According to r2SCAN+rVV10, Mg3Al2Se6 in R3 has a modulus of rigidity of 17 GPa and a Young's modulus (Y) of 45 GPa.
At the DFT-r2SCAN level, Pb2HgSnTe4 in P4mm shows a near-Fermi-level density of states (DOS, window half-width ≈ 0.2 eV) of 0.270 states/eV per atom.
According to DFT-r2SCAN, tetragonal Y3Ru2Cu in P4/mmm, No. 123 has a 450 nm reflectance of 42 %, a 550 nm reflectance of 56 %, a 633 nm reflectance of 53 % and a 650 nm reflectance of 53 %.
At the r2SCAN+rVV10 level, monoclinic Cu(BF4)2 in C2/m, No. 12 shows an energy above the convex hull of 42 meV per atom, an atomisation energy per atom of 4.84 eV/atom and a mass per unit volume of 3.14 g/cm3.
According to DFT-HSE06, Hg2Ru2O7 pyrochlore has a calculated E_g (direct) of 1.22 eV.
According to DFT-r2SCAN, orthorhombic Cs2La2Ti3O10 in Fmm2, No. 42 has an E_f of -3.28 eV/atom.
According to DFT-r2SCAN, orthorhombic Al3BN4 in Pmn21, No. 31 has a mean atomic volume of 9.2 A^3/atom.
According to r2SCAN+rVV10, tetragonal AuSnBi2 in P4/nmm, No. 129 has a mean Au Bader volume of 26.1 Å³, a mean Sn Bader volume of 22.8 Å³ and a mean Bi Bader volume of 32.6 Å³.
According to DFT-r2SCAN, cubic Sr3Ir4Sn4 in I-43m, No. 217 has a N(E_F) including spin-orbit coupling of 0.65 per eV per atom.
According to r2SCAN+U, tetragonal Mg7NiO8 in P4/mmm, No. 123 (T = 300 K) has a wavenumber below which vibrational modes carry 50% of the heat current of 100 cm⁻¹ and a wavenumber below which vibrational modes carry 90% of the heat current of 338 cm⁻¹.
At the WC level, monoclinic YAlN2 in C2/m, No. 12 shows a calculated direct gap E_g,dir of 1.532 eV.
According to DFT (LDA), tetragonal NaLiSc2Se4 in I-4, No. 82 has an E_f of -1.36 eV/atom.
At the DFT-HSE06 level, orthorhombic CsBeAsO4 in Pna21, No. 33 shows a clamped-ion dielectric permittivity ε(∞) of 2.69, a refractive index of 1.64, a birefringence of 0.009, a R (below E_g) of 0.059 and an electronic polarizability α_e of 9.26 Å³ per formula unit.
At the DFT-r2SCAN level, Zr3Co4Ge2Si2 in Immm shows an E_f of -0.72 eV/atom.
According to DFT-r2SCAN, trigonal Hf2CoCuGe2 in P3m1, No. 156 has a mean atomic volume of 15.7 A^3/atom.
According to DFT-HSE06, orthorhombic Ga5P4Sb in Imm2, No. 44 (+1% (100) biaxial strain) (remark: without LO-TO splitting) has a maximum zone-center phonon frequency (no LO-TO splitting) of 375 cm⁻¹.